First-principles data

1. scheelite-type NaIO₄: RPBE unit cell volume (24 atoms) 405.8 Å³
2. Zr₄NbC₃N₂ in R3̄m, rhombohedral: SevenNet-0 (machine-learned potential) volume of the unit cell (hexagonal axes, Z = 3) 373.5 Å³, volume per atom 12.45 Å³
3. CoNi₃Al₈ in P4/mmm, tetragonal: SevenNet-l3i5 (machine-learned potential) unit-cell volume 180.7 Å³, number of atoms in the cell 12
4. ScW in P4/nmm, tetragonal: optB88-vdW unit cell volume (4 atoms) 78.46 Å³
5. NiSn3F9 in Cc: r2SCAN+U cell volume V (52 atoms) 850.2 Å³, volume per atom 16.35 Å³
6. Zr2NbHfSi4 in Pm: SCAN unit-cell volume 134.1 Å³, number of formula units Z 1, volume per atom 16.76 Å³
7. Ga₅Al₃N₈ in P3m1, trigonal: r2SCAN+SOC unit-cell volume 176.2 Å³, number of formula units Z 1, volume per atom 11.01 Å³
8. CaLiSeF in P4/nmm, tetragonal: HSE06 unit cell volume (Z = 2) 136.8 Å³
9. KNiO₂ in P3₁21, trigonal: r2SCAN+U volume of the conventional unit cell (Z = 3) 181.7 Å³, volume per atom 15.14 Å³
10. In₄Al₃N₇ in Imm2, orthorhombic: PET-OMAD-S (machine-learned potential) unit cell volume (Z = 2) 367.9 Å³, volume per atom 13.14 Å³
11. NiRhAl in P3m1, trigonal: GGA-PBEsol volume of the conventional unit cell 37.91 Å³, number of formula units Z 1
12. Rb2PbSb2 in Ibam: BEEF-vdW volume of the unit cell 958.9 Å³, number of atoms in the cell 20
13. PtPd in P6̄m2, hexagonal: HSE06 unit cell volume (2 atoms) 30.07 Å³
14. NiFe in Pm3̄m, cubic: SevenNet-l3i5 (machine-learned potential) conventional cell volume 22.56 Å³, number of formula units Z 1, volume per atom 11.28 Å³
15. La₂YFe₃Si₆ in C2/m, monoclinic: WC cell volume (Z = 2) 414.0 Å³
16. Li2PbI4 in C2/m: r²SCAN volume of the unit cell (14 atoms) 537.2 Å³, volume per atom 38.37 Å³
17. Sn₃C in P3̄m1, trigonal: r²SCAN unit-cell volume 192.1 Å³, number of atoms in the cell 8
18. K₂MgTe₂ in Ibam, orthorhombic: r2SCAN+rVV10 unit cell volume 738.6 Å³, number of formula units Z 4
19. Cr2GeC MAX phase in P63/mmc: r²SCAN unit cell volume (Z = 2) 95.36 Å³
20. ZrWSi in Ima2, orthorhombic: r²SCAN unit cell volume 199.2 Å³, number of atoms in the cell 12
21. TiVO3 in R3c: r2SCAN+U unit cell volume (hexagonal axes, Z = 6) 312.0 Å³
22. NbPd₉Zn₂ in P4/mmm, tetragonal: r²SCAN unit-cell volume 177.6 Å³, number of atoms in the cell 12
23. Ag₃Bi₂ in P3̄m1, trigonal: PET-OMAD-S (machine-learned potential) unit cell volume 116.9 Å³, number of atoms in the cell 5
24. SrMgAu₂In₂ in P3̄m1, trigonal: LDA volume of the conventional unit cell 137.4 Å³, number of formula units Z 1
25. HfFeAg4 in F-43m: SevenNet-0 (machine-learned potential) unit cell volume 438.0 Å³, number of atoms in the cell 24, volume per atom 18.25 Å³
26. Mo₂IrPt₅ in Amm2, orthorhombic: LDA conventional cell volume 233.5 Å³, number of atoms in the cell 16, volume per atom 14.59 Å³
27. InAl₄P₂Sb₃ in Cm, monoclinic: GGA-PBEsol cell volume 523.2 Å³, number of formula units Z 2, volume per atom 26.16 Å³
28. HfNbTa₂Ge₂ in Cmcm, orthorhombic: r²SCAN unit cell volume 425.8 Å³, number of atoms in the cell 24
29. HfVS₄ in Pc, monoclinic: GGA-PBE unit cell volume (Z = 2) 226.6 Å³
30. CBr4 in I-42m: HSE06+D3 volume of the conventional unit cell (10 atoms) 335.1 Å³
31. Zr₂GeSi in P2₁/m, monoclinic: GGA-PBE cell volume 146.9 Å³, number of formula units Z 2, volume per atom 18.36 Å³
32. CaNiSi₂ in Cmcm, orthorhombic: r²SCAN unit cell volume (Z = 4) 266.7 Å³